Simulation summary

a 4H-SiC channel with an a-AlN dielectric was studied in DFT (r2SCAN) (remark: a learned potential made the glass), where its insulator density equals 2.82 g cm⁻³ and its high-frequency dielectric constant of the insulator equals 4.18.
Within DFT (r2SCAN), a 4H-SiC channel with an a-B0.8Dy0.2O1.5 dielectric (remark: a learned potential made the glass) is found to have an insulator density of 3.266 g cm⁻³ and a high-frequency dielectric constant of the insulator of 2.418.
amorphous Zr0.9Hf0.1O2 on Si was studied in DFT (r2SCAN) (remark: a learned potential made the glass; this method failed its lab check), where its insulator density equals 5.627 g cm⁻³ and its high-frequency dielectric constant of the insulator equals 4.476.
Within DFT (r2SCAN), a 4H-SiC channel with an a-B0.6Ta0.4O1.9 dielectric (remark: a learned potential made the glass) is found to have an insulator density of 4.281 g cm⁻³ and a high-frequency dielectric constant of the insulator of 2.887.
a single-layer WSe2 channel with an a-Sc0.6Ga0.4O1.5 dielectric was studied in DFT (r2SCAN) (remark: a learned potential made the glass; this method failed its lab check), where its insulator density equals 4.080 g cm⁻³ and its high-frequency dielectric constant of the insulator equals 3.762.
a SiGe3 channel with an a-Ta0.9Ca0.1O2.35 dielectric was studied in DFT (r2SCAN) (remark: a learned potential made the glass; this method failed its lab check), where its insulator density equals 6.526 g cm⁻³ and its high-frequency dielectric constant of the insulator equals 3.741.
Within DFT (r2SCAN), a single-layer WSe2 channel with an a-Ga0.8Hf0.2O1.6 dielectric (remark: a learned potential made the glass; this method failed its lab check) is found to have an insulator density of 5.862 g cm⁻³ and a high-frequency dielectric constant of the insulator of 3.481.